First-principles data

| Compound | Symmetry | System | Theory | Result |
|---|---|---|---|---|
| Ca<sub>4</sub>In<sub>2</sub>O | I4<sub>1</sub>/amd | - | r2SCAN | partial DOS of Ca 3d states at E<sub>F</sub> per eV and Ca atom 0.13; partial DOS of In 5s states at E<sub>F</sub> per eV and In atom 0.029; partial DOS of In 5p states at E<sub>F</sub> per eV and In atom 0.13; partial DOS of O 2p states at E<sub>F</sub> per eV and O atom 0.010 |
| HfTi<sub>2</sub>S<sub>6</sub> | R-3 | - | PET-OMat-S+D3(BJ) (machine-learned potential) | lowest zone-centre optic mode frequency (negative when imaginary) 69.72 1/cm |
| Fr<sub>2</sub>RbFeF<sub>6</sub> | Fm-3m | - | r2SCAN+U | Bader volume averaged over Fr sites 38.6 Å³; Bader volume averaged over Rb sites 23.6 Å³; Bader volume averaged over Fe sites 7.2 Å³; Bader volume averaged over F sites 15.6 Å³ |
| SiO<sub>2</sub> (silica) | C222<sub>1</sub> | N replacing O (N<sub>O</sub>), 4b site (0, 0.15, 0.25) | r2SCAN with HSE06 band edges | free-to-bound emission linewidth at room temperature (electron capture in charge state 0) 0.88 eV |
| K3SnF9 | C2/c | 119Sn Mössbauer spectrum | r2SCAN | Sn Mössbauer isomer shift with respect to CaSnO<sub>3</sub> or SnO<sub>2</sub> -0.26 mm/s; Sn Mössbauer ΔE<sub>Q</sub> -0.27 mm/s; zz component of the Sn electric-field-gradient tensor in its principal axis system 3.10 ×10²¹ V/m²; asymmetry parameter η of the Sn EFG tensor 0.56 |
| Mg<sub>5</sub>Zn<sub>12</sub>Al<sub>2</sub> | C2/m | - | r2SCAN | Zn 3d electron count per atom (filled states) 10; barycentre of the filled part of the Zn 3d band referenced to the Fermi energy -7.85 eV; Al 3p electron count per atom (filled states) 3.2; barycentre of the filled part of the Al 3p band referenced to the Fermi energy -3.78 eV |
| Zr<sub>2</sub>IrSi<sub>2</sub> | P4/mbm | - | PBEsol with spin–orbit coupling | Drude plasma frequency in the a direction 1.8 eV; plasma energy along the c axis 3.0 eV |
| Hf4BiSbP2 | P-6m2 | - | r2SCAN | Hf 5d electron count per atom (filled states) 3.2; barycentre of the filled part of the Hf 5d band referenced to the Fermi energy -3.00 eV; Bi 6s electron count per atom (filled states) 1.6; barycentre of the filled part of the Bi 6s band referenced to the Fermi energy -11.38 eV; Bi 6p electron count per atom (filled states) 3.6; barycentre of the filled part of the Bi 6p band referenced to the Fermi energy -2.98 eV |